Simulation summary

Li₃MnTi₂Se₆ (P1̄); DFT-r2SCAN; absolute value of the nuclear quadrupole coupling constant of titanium 14.7 MHz; frequency of the uppermost Ti NQR line 2.87 MHz
V₄SiC₂ (Cmcm); r2SCAN with the coupling to phonons; r2SCAN Sommerfeld coefficient 12.07 mJ/(mol K²)
Hf2ZrZnN (Cmcm), (010) surface; DFT-r2SCAN; specific surface energy 2.14 J/m²
Pd (100)/Lu₂O₃ (100); r2SCAN+rVV10; shortest interatomic distance across the interface 1.98 Å; interface dipole potential step ΔV 1.68 eV
spinel magnesium cobaltite; DFT-r2SCAN; D_calc 5.181 g/cm^3; nearest-neighbor distance averaged over all atoms 1.920 Å; lattice parameter a 8.086 Å; average of the 6 shortest interatomic distances from the Co site 1.916 Å; vs observed: a = 8.13 Å (H1_1 (spinel type), diffraction)
Ti2Ni2Cu2InAl (P-4m2); DFT-r2SCAN; product of resistivity and electron mean free path along the least favourable axis 18.6 ×10⁻¹⁶ Ω m²
ZrSeTe (C2/m); r2SCAN+D3(BJ); electronic density of states near the Fermi level (within about 0.2 eV) 0.080 states/eV per atom
AsSeCl (P2₁/m); DFT-r2SCAN; theoretical band gap E_g 1.10 eV
Cu₂InAlSeS₃ (P1); r2SCAN with the gap of HSE06, with independent particles; largest principal refractive index at 1550 nm 2.60
AuNbF10 (P-1); DFT-HSE06; theoretical band gap E_g 3.94 eV
MoReO₆ (P4/nmm); r2SCAN+U; net spin moment 0.00 Bohr magnetons per atom
Fm-3m Al(111) on Fm-3m CdO(100); r2SCAN+rVV10 with HSE06 band edges (remark: this method failed a lab check: a barrier's change between two metals on one substrate); electron Schottky barrier -1.53 eV; hole Schottky barrier 2.41 eV
In₀.₀₆₂₅Al₀.₉₃₇₅As₀.₈₇₅Sb₀.₁₂₅/Al₀.₈₁₂₅In₀.₁₈₇₅As interface grown on In₀.₀₆₂₅Al₀.₉₃₇₅As₀.₈₇₅Sb₀.₁₂₅(001); HSE06 + SOC; barrier height for electrons going from In0.0625Al0.9375As0.875Sb0.125 to Al0.8125In0.1875As 0.0467 eV; barrier height for holes going from In0.0625Al0.9375As0.875Sb0.125 to Al0.8125In0.1875As 0.156 eV; theoretical bandgap of In₀.₀₆₂₅Al₀.₉₃₇₅As₀.₈₇₅Sb₀.₁₂₅ 1.75 eV; theoretical bandgap of Al0.8125In0.1875As 1.96 eV
Tl5NbS4Cl2 (Amm2); r2SCAN+rVV10; enthalpy of formation -0.87 eV atom⁻¹
ZrTi₃N₄O₂ (Cm); DFT-HSE06 (remark: doubtful: the cell and its end members may not have kept one structure); ΔH_mix relative to Ti₂N₂O (C2/m) and Zr₂N₂O (C2/m) -3.779 meV/atom
monoclinic gallium sesquioxide, Gaᵢ–C_{O} complex; DFT-HSE06 (remark: C_O–Ga_i(+6) may not be converged); total magnetic moment in charge state +6 1 Bohr magnetons
Ga7AlAs8 (F-43m), As on Ga's site, site 4a at 0 0 0; r2SCAN with HSE06 band edges (remark: further charges may be stable); transition level ε(2+/+) measured from the VBM 0.35 eV; transition level ε(2+/+) measured down from the CBM 1.11 eV; transition level ε(+/0) measured from the VBM 0.80 eV; transition level ε(+/0) measured down from the CBM 0.66 eV
luzonite-type In₀.₂₅Ga₀.₇₅N, point defect Ce_{In}, host decomposition products as atomic reservoirs; r2SCAN with HSE06 band edges (remark: further charges may be stable); ΔE_f(q = +1) with the Fermi energy at the VBM 0.11 eV; ΔE_f(q = 0) with the Fermi energy at the VBM 1.65 eV
ordered Ge₀.₁₈₇₅Si₀.₈₁₂₅ (P1), positive charge carriers (holes); HSE06 + SOC; Seebeck coefficient S at T = 900 K and doping concentration 1e+18 cm⁻³ 612 μV K⁻¹; Seebeck coefficient S at T = 900 K and doping concentration 1e+19 cm⁻³ 446 μV K⁻¹; Seebeck coefficient S at T = 900 K and doping concentration 1e+20 cm⁻³ 252 μV K⁻¹; Seebeck coefficient S at T = 900 K and doping concentration 1e+21 cm⁻³ 83 μV K⁻¹
Ni₂RuZnN (P4/mmm); DFT-r2SCAN; interband contribution to ε_2 at 3 eV 8.1; interband contribution to ε_2 at 5 eV 9.0
Ag₃Al₅ (Cm); DFT-r2SCAN; interband contribution to ε_2 at 3 eV 11; interband contribution to ε_2 at 5 eV 2.4
Li₂CuO₂ (dilithium cuprate) (C2/m); r2SCAN+U; Weiss temperature 11 K
KNaNdNbO₅ (P4/nmm); DFT-r2SCAN; V/N 15.1 A^3/atom
Nb₁₅Ru (Pm3̄m); DFT-r2SCAN; superconducting gap Δ 1.8 meV; spread in the pairing gap Δ 21 %; λ_L 40 nm; coherence length in the superconducting state 31 nm; renormalized Sommerfeld coefficient γ_0(1 + λ_ep) 90 mJ/(K² mol of formula units); spin-summed density of states at the Fermi energy 1.18 per eV per atom
LaFBr₂ (P6₃/mmc), -0.75% [112̄0] uniaxial strain; DSH; theoretical lowest direct band-gap energy E_dir 6.445 eV
LuBi₂O₄I (P4/mmm); r2SCAN + SOC; thermopower S (undoped, T = 900 K) -354 μV K⁻¹
MgTaAu₆ (P4/mmm), +2.4% biaxial strain parallel to (100); DFT-PBEsol; V/N 17.3 A^3/atom
Sr₂Ca₃Ga₅Si₅ (P6̄m2); DFT-r2SCAN; elastic modulus c11 148 GPa; elastic modulus c12 47.8 GPa; elastic modulus c13 25.9 GPa; elastic modulus c33 75.8 GPa; elastic modulus c44 42.4 GPa
BaSrRhGe (R3m); DFT-r2SCAN; ab-plane ρ × λ 13.06 10⁻¹⁶ Ω m²; c-axis resistivity–mean free path product 172.5 10⁻¹⁶ Ω m²
ScN₀.₃₉O₀.₉₁ gate dielectric on 1L WSe₂; dielectric-dependent PBE0 (remark: a learned potential made the glass; this method failed its lab check); theoretical band-gap energy of the gate insulator 3.968 eV
Ni₃RuSb₃ (P2₁); DFT-PBEsol; net spin moment 0.00 Bohr magnetons per atom
Ag2SnPbBr6 (Cm), +2% biaxial strain in the (001) plane, other dimensions held; DFT-r2SCAN; lowest zone-centre optic mode frequency (negative when imaginary) 15.92 cm^-1; average high-frequency dielectric constant 3.833; zero-frequency electronic refractive index (directional average) 1.958